First-principles data

Formula	Space group	Functional	Calculated band gap in one spin channel [eV]
triclinic Cs4O6	P1, No. 1	HSE06 hybrid DFT	4.65
monoclinic Pd6BaO12	C2/m, No. 12	HSE06 hybrid DFT	2.10
orthorhombic Mn2CuSrSe4	Cmcm, No. 63	HSE06 hybrid DFT	2.04
triclinic Ag5BaS4	P-1, No. 2	HSE06 hybrid DFT	2.56
monoclinic CmB4O8	C2/c, No. 15	HSE06 hybrid DFT	6.58
tetragonal MoO2	-	HSE06 hybrid DFT	4.23
hexagonal Co3Ag5F12	P-62m, No. 189	HSE06 hybrid DFT	3.30
monoclinic SnCr5Se8	Cm, No. 8	HSE06 hybrid DFT	1.69
orthorhombic CrNiCe2S5	Cmc21, No. 36	HSE06 hybrid DFT	1.07
monoclinic CrBaN3	P21/m, No. 11	HSE06 hybrid DFT	1.79
rhombohedral Zn2Rb3F8	R-3m, No. 166	HSE06 hybrid DFT	7.78
cubic Mn4La3SrO12	Im-3m, No. 229	HSE06 hybrid DFT	4.52